| crystal | symmetry | method | result |
|---|---|---|---|
| pyroxene-type BiGaO₃ | - | r²SCAN+D3(BJ)-ATM | volume of the conventional unit cell 275.4 Å³; number of formula units Z 4 |
| Mo | Im-3m | PBE | unit cell volume 31.62 Å³; number of atoms in the cell 2 |